Calculated properties

r²SCAN+rVV10 run on Cs2Al5F17 (Cmmm) finished: unit cell volume (Z = 2) = 646.6 Å³
r2SCAN run on Y12Co6Cu (Im-3) finished: unit cell volume = 900.2 Å³, number of formula units Z = 2, volume per atom = 23.69 Å³
r2SCAN run on Bi4La4Pd5 (P-43m, #215) finished: unit cell volume (13 atoms) = 339.6 Å³
rigid-ion Morse (force field) run on Mg2GeO4 (Fd-3m) finished: unit cell volume = 580.6 Å³, number of formula units Z = 8
PET-OMat-S (machine-learned potential) run on CoNiGeSi (P21/m) finished: unit cell volume = 101.7 Å³, number of formula units Z = 2
PET-MAD-S 1.6 (machine-learned potential) run on zinc-blende GaN (F-43m) finished: unit cell volume (Z = 4) = 90.98 Å³, volume per atom = 11.37 Å³
r2SCAN run on AgCuCdSnSeS3 (P1) finished: unit cell volume (Z = 1) = 188.7 Å³, volume per atom = 23.58 Å³
r²SCAN+rVV10 run on Al5GaN5Sb (P3m1, #156) finished: unit cell volume (Z = 1) = 156.8 Å³
r2SCAN run on BaPd2Si (Pnma, #62) finished: unit cell volume (16 atoms) = 334.1 Å³, volume per atom = 20.88 Å³
PBEsol run on AsBiLi6 (Amm2, #38) finished: unit cell volume (Z = 2) = 290.2 Å³
r²SCAN+rVV10 run on CaLaN (P4/nmm, #129) finished: unit cell volume (6 atoms) = 148.6 Å³
r2SCAN run on Ca2In (Pnma, #62) finished: unit cell volume (Z = 4) = 385.1 Å³